Computed values

Compound; Symmetry; Theory; Remark; Result
Sc2Se3; C2/m; HSE06 + SOC; -; "undoped conductivity over relaxation time (600 K) 3.3e-05 ×10¹⁸ per Ω m s; undoped conductivity over relaxation time (900 K) 0.0036 ×10¹⁸ per Ω m s"
Ba2Ca2As2O; I4/mmm; HSE06 + SOC; -; "undoped conductivity over relaxation time (a, 600 K) 0.00036 ×10¹⁸ per Ω m s; undoped conductivity over relaxation time (a, 900 K) 0.015 ×10¹⁸ per Ω m s; undoped conductivity over relaxation time (c, 600 K) 5.3e-05 ×10¹⁸ per Ω m s; undoped conductivity over relaxation time (c, 900 K) 0.0020 ×10¹⁸ per Ω m s"
NbSb2; C2/m; r2SCAN + SOC; The undoped crystal's own electrons and holes change the coefficient by 10 μV/K or more up to 10²⁰ per cm³ at 300 K, up to 10²¹ at 600 K and up to 10²¹ at 900 K, and the second set's often at heavier doping and lower temperature too. Those values, of which some even have their sign reversed, hang on the overlap, and on giving electrons and holes the same relaxation time. HSE06 gives these bands no gap; "undoped conductivity over relaxation time (300 K) 26 ×10¹⁸ per Ω m s; undoped conductivity over relaxation time (600 K) 32 ×10¹⁸ per Ω m s; undoped conductivity over relaxation time (900 K) 39 ×10¹⁸ per Ω m s"
KY2CuS4; Cmcm; r2SCAN + SOC; The undoped crystal's own electrons and holes change the coefficient by 10 μV/K or more up to 10¹⁸ per cm³ at 900 K, and the second set's often at heavier doping and lower temperature too. Those values hang on the gap, and on giving electrons and holes the same relaxation time. r2SCAN usually makes a gap too narrow; "undoped conductivity over relaxation time (a, 600 K) 0.00015 ×10¹⁸ per Ω m s; undoped conductivity over relaxation time (a, 900 K) 0.013 ×10¹⁸ per Ω m s; undoped conductivity over relaxation time (b, 600 K) 3.5e-05 ×10¹⁸ per Ω m s; undoped conductivity over relaxation time (b, 900 K) 0.0032 ×10¹⁸ per Ω m s; undoped conductivity over relaxation time (c, 600 K) 2.3e-05 ×10¹⁸ per Ω m s; undoped conductivity over relaxation time (c, 900 K) 0.0015 ×10¹⁸ per Ω m s"
Bi2CaO5; Cmcm; HSE06 + SOC; -; "undoped conductivity over relaxation time (a, 300 K) 550 ×10¹⁸ per Ω m s; undoped conductivity over relaxation time (a, 600 K) 550 ×10¹⁸ per Ω m s; undoped conductivity over relaxation time (a, 900 K) 540 ×10¹⁸ per Ω m s; undoped conductivity over relaxation time (b, 900 K) 11 ×10¹⁸ per Ω m s"
HfCu2Ba2Se5; C2/m; r2SCAN + SOC; The undoped crystal's own electrons and holes change the coefficient by 10 μV/K or more up to 10¹⁸ per cm³ at 300 K, up to 10¹⁹ at 600 K and up to 10²⁰ at 900 K, and the second set's often at heavier doping and lower temperature too. Those values, of which some even have their sign reversed, hang on the gap, and on giving electrons and holes the same relaxation time. r2SCAN usually makes a gap too narrow. HSE06 gives these bands a gap of 0.67 eV; "undoped conductivity over relaxation time (third, 300 K) 0.0097 ×10¹⁸ per Ω m s; undoped conductivity over relaxation time (third, 600 K) 0.18 ×10¹⁸ per Ω m s; undoped conductivity over relaxation time (third, 900 K) 0.58 ×10¹⁸ per Ω m s"
In5AgSe8; P-42m; HSE06 + SOC; -; undoped conductivity over relaxation time (900 K) 0.0077 ×10¹⁸ per Ω m s
MoW3S8; P-6m2; HSE06 + SOC; -; "undoped conductivity over relaxation time (600 K) 1.5e-05 ×10¹⁸ per Ω m s; undoped conductivity over relaxation time (900 K) 0.0018 ×10¹⁸ per Ω m s"